Computed values

C22H34Cu2I2O4S4 (C2/m), H vacancy, site 8j at 0.19 0.2 0.02
functional: r2SCAN+rVV10 with HSE06 band edges
transition level above valence band (0/-1): 3.24 eV
transition level below conduction band (0/-1): 0.35 eV